First-principles data

[PBEsol] hexagonal WTa2N3 in P-6, No. 174: resistivity at 300 K = 36.5 μΩ cm
[PBEsol] cubic AlLi2Ti in Fm-3m, No. 225: resistivity at 300 K = 47.7 μΩ cm
[r²SCAN] face-centered cubic K: resistivity at 300 K = 3.3 μΩ cm [expt.: K (Im-3m): resistivity 7 μΩ cm (273 K)]
[r²SCAN] rock-salt TiN: resistivity at 300 K = 16.9 μΩ cm [expt.: resistivity 21.7 μΩ cm (bulk)]